DFT results

* PdZnSrF6 [P312]: r²SCAN field gradient Vzz (Sr) -1.85 ×10²¹ V/m², field gradient's asymmetry (Sr) 0.00, quadrupole coupling size (Sr) 13.6 MHz, highest NQR line (Sr) 2.27 MHz, field gradient Vzz (Zn) 0.59 ×10²¹ V/m², field gradient's asymmetry (Zn) 0.00